{"formula": "LiBrF6", "sg": "C2/m", "xc": "r2SCAN+rVV10", "single-layer thickness (outermost atoms, center to center) [angstrom]": 2.55, "interlayer distance in the bulk crystal [angstrom]": 4.21, "shortest interatomic distance between layers [angstrom]": 2.90}
{"formula": "tetragonal CoPSr", "sg": "P4/nmm, tetragonal", "xc": "r2SCAN+rVV10", "single-layer thickness (outermost atoms, center to center) [angstrom]": 5.24, "lattice strain on going from bulk to free-standing monolayer [%]": -1.1, "interlayer distance in the bulk crystal [angstrom]": 8.93, "shortest interatomic distance between layers [angstrom]": 4.56}